Crystal  Space group  Theory  Result
Mg2LaNbO6  R3  SevenNet-0 (machine-learned potential)  volume of the conventional unit cell (hexagonal axes, Z = 3) 375.5 Å³; volume per atom 12.52 Å³
Co5RuCu  I4mm  DFT (PBEsol)  volume of the conventional unit cell 153.3 Å³; number of formula units Z 2; volume per atom 10.95 Å³
CaGa2  R-3m  r2SCAN meta-GGA  volume of the conventional unit cell (hexagonal axes) 222.6 Å³; number of atoms in the cell 9; volume per atom 24.73 Å³
Ni2ZrSi  P63/mmc  r2SCAN meta-GGA  volume of the conventional unit cell (8 atoms) 109.8 Å³
La3InSn4  Fmm2  r2SCAN meta-GGA  volume of the conventional unit cell (64 atoms) 1898 Å³
Cd2HgTe3  P-4m2  Stillinger-Weber (force field)  volume of the conventional unit cell (Z = 2) 406.6 Å³
Hg3CdSe4  Pmn21  HSE06+D3  volume of the conventional unit cell (16 atoms) 449.1 Å³
Pb2Sn4BeCdTe8  Fmmm  PET-MAD-S 1.6 (machine-learned potential)  volume of the conventional unit cell (Z = 4) 2002 Å³
SnSi3C4  R3m  PET-MAD-S 1.6 (machine-learned potential)  volume of the conventional unit cell (hexagonal axes) 282.3 Å³; number of formula units Z 3; volume per atom 11.76 Å³
HfNb2TiC4  P2/m  PET-OMat-S (machine-learned potential)  volume of the conventional unit cell (8 atoms) 91.19 Å³; volume per atom 11.40 Å³
Cu4O3  I41/amd  r2SCAN+U+rVV10  volume of the conventional unit cell 329.3 Å³; number of atoms in the cell 28
RuSbTe  Pnma  r2SCAN meta-GGA  volume of the conventional unit cell (Z = 4) 284.6 Å³; volume per atom 23.72 Å³